[BEEF-vdW] MoVS2Se2 (P-6m2) (remark: doubtful: it relaxed to a cell whose proportions differ from the given one's by over 8%): magnetic moment = 0.92 μB per formula unit
[r2SCAN] Sc10Ge3Te3 (P-62m): magnetic moment = 3.14 μB per formula unit
[r2SCAN] HfMn3P2 (hafnium manganese phosphide) (C2/m): magnetic moment = 3.11 μB per formula unit
[r2SCAN] FeB-type ThSi: magnetic moment = 0.00 μB per formula unit